Computed values

Crystal & Space group & Functional & Remark & Result \\
\hline
Co25Ni4 & I-43m & r²SCAN & - & E_hull 72 meV atom⁻¹; cohesive energy Ec 4.66 eV/atom; density of states at the Fermi energy 0.96 per eV per atom; γ_band 65.5 mJ/(mol K²); density 9.01 g cm⁻³ \\
CoNb4Ru5 & C2/m & r²SCAN & - & E_hull 22 meV atom⁻¹; cohesive energy Ec 6.44 eV/atom; density of states at the Fermi energy 0.42 per eV per atom; γ_band 9.9 mJ/(mol K²); density 10.23 g cm⁻³ \\
amorphous Sn15Ge12Se73 & - & r2SCAN+rVV10 & a learned potential made the glass & vibrational entropy at 300 K 5.09 k_B per atom; zero-point energy per atom 25.7 meV atom⁻¹ \\
W3Al & Pm-3n & r²SCAN & - & E_hull 0.0 meV atom⁻¹; cohesive energy Ec 6.96 eV/atom; density of states at the Fermi energy 0.39 per eV per atom; γ_band 3.64 mJ/(mol K²); density 15.63 g cm⁻³; formation energy with SOC -0.064 eV/atom \\